{"formula": "tetragonal BiTl3Cl6", "sg": "P42/m", "xc": "r²SCAN+rVV10", "cell volume V [Å³]": 580.4, "number of formula units Z": 2}
{"formula": "GaIn3PAs3", "sg": "Amm2", "xc": "SevenNet-l3i5 (machine-learned potential)", "cell volume V [Å³]": 437.9, "number of formula units Z": 2, "volume per atom [Å³]": 27.37}
{"formula": "tetragonal NiLaSc2", "sg": "P4mm", "xc": "r²SCAN+rVV10", "cell volume V [Å³]": 92.74, "number of atoms in the cell": 4}
{"formula": "cubic AlPtPdZr", "sg": "F-43m", "xc": "DFT (r2SCAN)", "cell volume V [Å³]": 266.1, "number of atoms in the cell": 16}